We ran r2SCAN+rVV10 on TlCu₂PdCl₈ in P1̄ and found that its hole effective mass m_h* at 22° to the [111̄] axis is 1.3 m₀, its hole effective mass m_h* at 15° to the [111] axis is 2.2 m₀ and its hole effective mass m_h* at 18° to the [11̄0] axis is 16 m₀.

When Fe₂MnSi in P4/mmm is calculated with DFT-r2SCAN, the imaginary dielectric function ε_2 (interband only) at 3 eV is 14 and the imaginary dielectric function ε_2 (interband only) at 5 eV is 8.3.